With TPSS, we obtain for In2Al2As3Sb (space group Pm) a cell volume of 221.3 Å³ and a number of formula units Z of 1.
Calculations on MoW2VS8 (space group Pmm2) with r2SCAN+D3(BJ) yield a volume of the conventional unit cell (12 atoms) of 212.2 Å³.